{"formula": "cotunnite-type BaH2", "xc": "AMSET without the carriers' screening of phonons (r2SCAN's bands fitted to HSE06's, with spin-orbit coupling)", "share of polar phonons in the pure crystal's scattering of holes at 900 K [%]": 90, "ratio of the best axis's peak power factor with holes at 900 K by AMSET to the worst axis's at that doping": 3.4, "peak power factor with holes at 900 K by AMSET along the best axis [μW/(cm K²)]": 6.0, "conductivity with 10¹⁹ holes per cm³ at 900 K by AMSET [S/cm]": 4, "mobility with 10¹⁹ holes per cm³ at 900 K by AMSET [cm²/(V s)]": 2}